Computed values

Crystal; Space group; System; Theory; Remark; Result; experimental value
CuCo3Pd2Se8; R3m; -; DFT-r2SCAN; -; "colour CIELAB (L*) 75; colour CIELAB (a*) 0.00; colour CIELAB (b*) 2; colour CIELAB (C*) 2"; -
SrNiGa6; P4/mmm; -; DFT-r2SCAN; -; "density 6.42 g/cm³; energy above competing phases 16 meV/atom; cohesive energy 3.35 eV/atom; states at Fermi level 0.26 per eV per atom"; -
Ti₂Fe₂RhPtAl₂; #115; -; DFT-r2SCAN; -; net magnetic moment 0.03 μB per atom; -
Bi₃ScO₇; #20; n-type conduction; HSE06+SOC; -; "Seebeck coefficient at 900 K (doping 1e+18 per cm³) -55 μV/K; Seebeck coefficient at 900 K (doping 1e+19 per cm³) -61 μV/K; Seebeck coefficient at 900 K (doping 1e+20 per cm³) -111 μV/K; Seebeck coefficient at 900 K (doping 1e+21 per cm³) -105 μV/K"; -
W₄SiB₄; #71; H interstitial defect (Hᵢ); DFT-r2SCAN; in a cell of 36 atoms; "binding energy of one added H atom -1.21 eV; volume that one added H atom takes up 3.8 Å³"; -
TlMnOSe; #129; -; BEEF-vdW; -; "density of states within about 0.2 eV of the Fermi level 0.509 states/eV per atom; spin polarisation near the Fermi level 79.07 %; largest spin moment on one atom 3.943 μB"; -
C₆H₃N₅; #14; -; r2SCAN+rVV10 shifted to the HSE06 gap; -; "refractive index at long wavelengths 1.86; electronic permittivity 3.47; refractive index at 589 nm 1.94; birefringence at long wavelengths 0.501; birefringence at 589 nm 0.590; Abbe number 15"; -
dipotassium trisulfide; #36; -; r2SCAN+rVV10 and r2SCAN; -; "electron Frohlich coupling 2.35; electron polaron binding 56 meV; electron polaron mass 1.1 m_e; hole Frohlich coupling 4.60; hole polaron binding 114 meV; hole polaron mass 10 m_e"; -
Sb2O3; Fd-3m; -; DFT-HSE06; -; calculated band gap 4.54 eV; band gap = 4.2 eV (senarmontite)
CaB3O3(OH)5·H2O; P-1; -; r2SCAN+rVV10; -; formation energy -1.95 eV per atom; -
K₄Zn₂GeSi; #38; -; r2SCAN shifted to the HSE06 gap; -; "refractive index at 589 nm (along a) 4.98; refractive index at 589 nm (along b) 3.14; refractive index at 589 nm (along c) 4.63"; -
MnSbO₂At; #11; -; r2SCAN+rVV10; -; "energy above hull 97 meV/atom; density 6.42 g/cm³; formation energy with spin-orbit coupling -1.235 eV/atom"; -
barium zinc oxysulfide; #63; absolute temperature 600 K; DFT-r2SCAN; -; "frequency below which heat is carried in 100 nm grains (50%) 57 cm-1; frequency below which heat is carried in 100 nm grains (90%) 222 cm-1"; -
Ca₂Pt₃Cu; #166; -; DFT-r2SCAN; metallic, and in good metals electrons carry most of the heat; "electronic thermal conductivity by Wiedemann Franz at 300 K 39 W/(m K); bulk over shear modulus 2.31; longitudinal sound speed 4.27 km/s; transverse sound speed 2.24 km/s; mean sound speed 2.50 km/s; Debye temperature 284 K; minimum lattice thermal conductivity 0.71 W/(m K)"; -
BiNiSe; #198; (110) surface plane, outermost layer a half layer of Se, subsurface Ni; DFT-r2SCAN; -; tensile surface stress averaged over directions 1.4 N/m; -
CsMnTe₂; #12; -; r2SCAN+rVV10; -; "nearest neighbours (Mn–Te) 2.71 Å; nearest neighbours (Cs–Mn) 3.76 Å"; -
amorphous Al₀.₅₉Hf₀.₄₁O₁.₇₁; -; -; r2SCAN+rVV10; a learned potential made the glass; "density 6.307 g/cm³; Young's modulus 166.206 GPa; mean coordination of the cations 5.422; mean bond length 1.959 Å; formation energy -3.444 eV/atom"; -
Ga₄SiO₈; #12; absolute temperature 600 K; DFT-r2SCAN; -; "lattice thermal conductivity (a) 3.7 W/(m K); lattice thermal conductivity (b) 7.7 W/(m K); lattice thermal conductivity (c) 4.6 W/(m K)"; -
CdSiN₂; #33; -; DFT-r2SCAN; -; "electron Frohlich coupling 0.772; electron polaron binding 60 meV; electron polaron mass 0.38 m_e; hole Frohlich coupling 1.52; hole polaron binding 120 meV; hole polaron mass 1.6 m_e"; -
CaPd₆In₅; #65; -; DFT-r2SCAN; -; "elastic constant (C11) 181 GPa; elastic constant (C12) 64.6 GPa; elastic constant (C13) 100 GPa; elastic constant (C22) 173 GPa; elastic constant (C23) 103 GPa; elastic constant (C33) 141 GPa"; -
Mg₃RhAu₂Ga₃; #189; -; DFT-r2SCAN; -; volume 16.9 Å³ per atom; -
Fr3Ag2Br7; I4/mmm; -; r2SCAN+rVV10; -; "states at the Fermi level per eV per atom of its element (Ag 4d) 0.31; states at the Fermi level per eV per atom of its element (Br 4p) 0.23"; -
BaPtZn4; Pmma; -; DFT-r2SCAN; -; states at Fermi level with spin-orbit coupling 0.48 per eV per atom; -
Ba₂ScSbO₆; #225; substitutional Si impurity at the Sb site (Si_Sb); r2SCAN with HSE06 band edges; further charges may be stable; "unpaired electrons (charge 0) 1; unpaired electrons (charge -1) 0.00"; -